Computed values

r²SCAN+rVV10 run on YOI (space group P4/nmm) finished: monolayer electron affinity χ = 2.63 eV, out-of-plane distance between a layer's outermost nuclei = 5.97 angstrom, single-layer strain on separation from the parent crystal = 0.0 %, bulk interlayer spacing = 9.20 angstrom, min. interlayer contact length = 4.26 angstrom